First-principles data

| formula | space group | method | result |
|---|---|---|---|
| Si2Ge3C | Imm2 | DFT (LDA) | volume 17.2 Å³/atom |
| Na2In2SiS6 | Cc | DFT-r2SCAN | energy offset between the first and second valence bands 0.00 eV |
| K3NaAg2Sb2 | Pm | r2SCAN+rVV10 | volume 31.5 Å³/atom |
| Cs2InBr5 | I4mm | r2SCAN+rVV10 shifted to the HSE06 gap | direct absorption edge (α = 1 μm⁻¹) 3.81 eV; calculated absorption onset relative to the band gap 0.17 eV; direct absorption edge (α = 10 μm⁻¹) 4.45 eV; 589 nm absorption coefficient due to k-conserving transitions 0.00 per μm; maximum theoretical PV efficiency for a 0.5-micrometer-thick absorber (direct absorption only) 0.2 % |